First-principles data

Crystal, Symmetry, System, experimental value, Functional, κ_L along the c axis at 300 K from the phonon BTE with PBEsol [W m-1 K-1]
monoclinic SrWO4, "P21/c, No. 14", temperature: 300, "SrWO4 (scheelite, I41/a): thermal conductivity 2.948 W/(m K) (along c)", GGA-PBEsol, 1.18